Cs<sub>2</sub>Li<sub>2</sub>CdF<sub>6</sub> (No. 12) by r²SCAN+SOC → spin-orbit-induced spin splitting in the valence band 0.00 meV, valence-band spin-splitting strength α<sub>v</sub> 0.00 eV Å, conduction-band spin splitting 0.00 meV, CB spin-splitting coefficient α 0.00 eV Å